When ZnHOF (space group No. 31) is calculated with r²SCAN+D3(BJ)-ATM, the unit cell volume is 71.41 Å³, the number of formula units Z is 2 and the volume per atom is 8.926 Å³. We ran rVV10 on Tl$_2$HCl (space group No. 123) and found that its unit cell volume is 113.8 Å³ and its number of atoms in the cell is 4. We ran PET-OMAD-S (machine-learned potential) on Cs$_2$SnHgBr$_6$ (space group No. 148) and found that its unit cell volume (hexagonal axes) is 1066 Å³, its number of formula units Z is 3 and its volume per atom is 35.55 Å³. When Li$_2$NiPb (space group No. 216) is calculated with r2SCAN, the unit cell volume (16 atoms) is 244.2 Å³. We ran rev-vdW-DF2 on TiNbWCu (space group No. 47) and found that its unit cell volume (4 atoms) is 62.53 Å³. We ran PBEsol on Fe$_2$Co (space group No. 139) and found that its unit cell volume (6 atoms) is 66.31 Å³ and its volume per atom is 11.05 Å³. When BaScSn (space group No. 129) is calculated with r2SCAN, the unit cell volume (Z = 2) is 206.8 Å³. When La$_2$GaAl$_5$ (space group No. 38) is calculated with r2SCAN, the unit cell volume is 356.8 Å³ and the number of formula units Z is 2. When LiScRhSb (space group No. 216) is calculated with r²SCAN+rVV10, the unit cell volume (16 atoms) is 262.1 Å³ and the volume per atom is 16.38 Å³. When BeCd$_3$TeSe$_3$ (space group No. 160) is calculated with HSE06, the unit cell volume (hexagonal axes, Z = 3) is 647.0 Å³. When wurtzite-derived Mg$_2$PN$_3$ is calculated with LDA, the unit cell volume is 253.6 Å³ and the number of atoms in the cell is 24. We ran r²SCAN+rVV10 on C$_{17}$H$_{11}$FN$_4$O$_3$S$_2$ (space group No. 2) and found that its unit cell volume (76 atoms) is 823.1 Å³. We ran r2SCAN on sodium lutetium fluoride (space group No. 1) and found that its unit cell volume is 207.9 Å³ and its number of formula units Z is 3. We ran r²SCAN+rVV10 on H3OCl (space group R3m) (remark: doubtful: it relaxed to a cell whose proportions differ from the given one's by over 8%) and found that its unit cell volume (hexagonal axes) is 159.5 Å³ and its number of atoms in the cell is 15. When CoNiGeSi (space group No. 25) is calculated with rev-vdW-DF2 (remark: doubtful: it relaxed to a cell whose proportions differ from the given one's by over 8%), the unit cell volume is 48.56 Å³ and the number of formula units Z is 1. When LiAg$_3$Si$_2$O$_6$ (space group No. 7) is calculated with r²SCAN+rVV10, the unit cell volume is 298.3 Å³, the number of atoms in the cell is 24 and the volume per atom is 12.43 Å³.